With HSE06+SOC, we obtain for conduction-band electrons in LaMgAuP2 (P3m1, No. 156) a highest power factor over relaxation time (300 K) of 14 ×10¹⁰ W/(m K² s), a highest power factor over relaxation time (600 K) of 35 ×10¹⁰ W/(m K² s) and a highest power factor over relaxation time (900 K) of 62 ×10¹⁰ W/(m K² s).

With r2SCAN, we obtain for wurtzite GaAs (P63mc) a vibrational free energy (50 K) of 33 meV/atom, a vibrational free energy (100 K) of 30 meV/atom, a vibrational free energy (200 K) of 12 meV/atom, a vibrational free energy (298 K) of -17 meV/atom, a vibrational free energy (600 K) of -147 meV/atom and a vibrational free energy (1000 K) of -378 meV/atom.

With r²SCAN+U shifted to the HSE06 gap, we obtain for NaZnVF6 (P-31c, No. 163) an onset of direct absorption at 1 per μm of 3.92 eV, a computed onset above band gap of 0.25 eV, an onset of direct absorption at 10 per μm of 7.16 eV, a direct absorption at 589 nm of 0.00 per μm and an efficiency of an ideal solar cell 0.5 μm thick by direct absorption of 0.2 %.

Calculations on CsTlCuCl4 (P21/m) with r²SCAN+rVV10 shifted to the HSE06 gap yield a refractive index at long wavelengths of 1.88, an electronic permittivity of 3.55, a refractive index at 589 nm of 2.14, a birefringence at long wavelengths of 0.055, a birefringence at 589 nm of 0.461 and an onset of direct absorption at 1 per μm of 2.03 eV.

With r2SCAN, we obtain for AuInS (P2_1/c, No. 14) a hole Frohlich coupling of 0.515, a hole polaron binding of 12 meV, a hole polaron mass of 0.44 m_e and a mean longitudinal polar phonon of 25 meV.

With r²SCAN+U shifted to the HSE06 gap, we obtain for Cu2Fe2Ge4O13 (P2_1/m, No. 11) a refractive index at long wavelengths of 1.89, an electronic permittivity of 3.56, a refractive index at 589 nm of 1.93, a birefringence at long wavelengths of 0.107, a birefringence at 589 nm of 0.128 and a Abbe number of 26.

Calculations on Sr2PtRhO6 (C2/m, No. 12) with r²SCAN shifted to the HSE06 gap yield a computed onset above band gap of 0.11 eV, an onset of direct absorption at 10 per μm of 1.87 eV, a direct absorption at 589 nm of 40 per μm and an efficiency of an ideal solar cell 0.5 μm thick by direct absorption of 30.3 %.

Calculations on Ca4As2S(101) (I-42d, No. 122) (a half layer of As termination above CaS) with r2SCAN yield a mean surface energy of 0.91 J/m², a filled surface states above valence top of 0.68 eV, an empty surface states below conduction bottom of 1.09 eV and a mean tensile surface stress averaged over directions of -0.6 N/m.

With r2SCAN, we obtain for RbNa2BO3 (Pmmn, No. 59) a shear modulus of 22 GPa and a Young's modulus of 59 GPa.

Calculations on Sr2NiGa7 (P-4m2, No. 115) with r2SCAN yield a resistivity times mean free path along worst axis of 32.7 ×10⁻¹⁶ Ω m².

Calculations on CrNi3Ir (P2_1/m, No. 11) with r2SCAN yield a magnetic moment of 0.00 μB/atom.

With r²SCAN+SOC, we obtain for BeSnP2 (I-42d, No. 122) a undoped conductivity over relaxation time (a, 600 K) of 9.1e-05 ×10¹⁸ per Ω m s, a undoped conductivity over relaxation time (a, 900 K) of 0.0083 ×10¹⁸ per Ω m s, a undoped conductivity over relaxation time (c, 600 K) of 3.9e-05 ×10¹⁸ per Ω m s and a undoped conductivity over relaxation time (c, 900 K) of 0.0038 ×10¹⁸ per Ω m s.

Calculations on Sr4RhPd (C2/c, No. 15) with r2SCAN yield a formation energy of -0.33 eV/atom.

With r2SCAN, we obtain for V6PdGe (Pm-3, No. 200) a permittivity at 633 nm (ε2) of 32.

Calculations on HgPb2Sb2(01-18) (R-3m, No. 166) with r²SCAN+rVV10 yield a work function of 4.03 eV.

With HSE06+SOC, we obtain for conduction-band electrons in Sr5Sn2P6 (Pbam, No. 55) a Seebeck coefficient at 600 K (doping 1e+18 per cm³) of -437 μV/K, a Seebeck coefficient at 600 K (doping 1e+19 per cm³) of -250 μV/K and a Seebeck coefficient at 600 K (doping 1e+20 per cm³) of -119 μV/K.

With r2SCAN, we obtain for RbFeNbSe3 (P21/m) an energy above hull of 40 meV/atom, a cohesive energy of 4.23 eV/atom and a density of 5.28 g/cm³.

With HSE06+SOC, we obtain for conduction-band electrons in BaGaH5 (P2_1, No. 4) a Seebeck coefficient at 300 K (doping 1e+18 per cm³) of -514 μV/K, a Seebeck coefficient at 300 K (doping 1e+19 per cm³) of -318 μV/K, a Seebeck coefficient at 300 K (doping 1e+20 per cm³) of -138 μV/K and a Seebeck coefficient at 300 K (doping 1e+21 per cm³) of -25 μV/K.

Calculations on Ca2NiTa2O8 (C2/c, No. 15) with r²SCAN+U yield an effective density of valence states at 300 K of 2.1e+20 per cm³, a distance to the next valence band of its spin of 0.00 eV and a distance to the valence top of the other spin of 0.26 eV.

With r²SCAN+rVV10, we obtain for cubic PbS(110) on monoclinic InTaO4(110) a work of separation of 0.713 J/m², a shortest distance across of 2.32 Å and an interface dipole of -0.355 eV.

Calculations on NiGa2SnO6 (R3, No. 146) with r²SCAN+U yield a gap slope with pressure of 26.2 meV/GPa, a computed gap slope with log volume of -5.33 eV, a computed least direct gap slope with log volume of -5.34 eV, a log moment slope with log volume of -0.01 and a hydrostatic bulk modulus of 203 GPa.

With r²SCAN with HSE06 band edges, we obtain for O vacancy in La2O2Te (I4/mmm) (remark: further charges may be stable) an emission width at 300 K (electron capture at charge +2) of 0.45 eV.

With r2SCAN, we obtain for Sc4NbRh5 (P4/mmm, No. 123) a permittivity at 633 nm (ε1) of -5.7 and a permittivity at 633 nm (ε2) of 13.

With r2SCAN, we obtain for Ru2AlGe (P4/mmm, No. 123) a plasma frequency of 6.39 eV, a rms Fermi velocity of 7.06 ×10⁵ m/s, a resistivity times mean free path of 10.3 ×10⁻¹⁶ Ω m², a lowest plasma frequency of 6.36 eV, a highest plasma frequency of 6.40 eV and a resistivity times mean free path along best axis of 9.83 ×10⁻¹⁶ Ω m².

With r2SCAN, we obtain for Zr2Sn (I4/mmm, No. 139) (remark: without LO-TO splitting) a highest zone-center phonon of 204 cm-1.

Calculations on TaCo2Pd (P4/mmm, No. 123) with r2SCAN yield a quadrupole coupling size (Co) of 5.75 MHz, a highest NQR line (Co) of 1.18 MHz, a field gradient Vzz (Pd) of -2.69 ×10²¹ V/m², a field gradient's asymmetry (Pd) of 0.00, a quadrupole coupling size (Pd) of 42.9 MHz and a highest NQR line (Pd) of 12.9 MHz.

With WC, we obtain for Pd5SnP (P4/mmm, No. 123) a volume of 15.4 Å³/atom.

With r2SCAN, we obtain for CaZnGa2 (Cmcm, No. 63) an elastic constant (C11) of 94.4 GPa, an elastic constant (C12) of 42.4 GPa, an elastic constant (C13) of 52.3 GPa, an elastic constant (C22) of 109 GPa, an elastic constant (C23) of 9.0 GPa and an elastic constant (C33) of 123 GPa.

With r²SCAN+rVV10, we obtain for K3GaS3 (P21/c) an energy above hull of 0.0 meV/atom, a cohesive energy of 3.48 eV/atom and a density of 2.48 g/cm³.

With PBEsol, we obtain for Sr3Mg2Cu2As4 (P-3m1, No. 164) a formation energy of -0.87 eV/atom.

With mBEEF, we obtain for GeSiO4 (I-4) a formation energy of -2.49 eV/atom.

Calculations on CeRu4As12 (Im-3) with r2SCAN (remark: without LO-TO splitting) yield a highest zone-center phonon of 265 cm-1.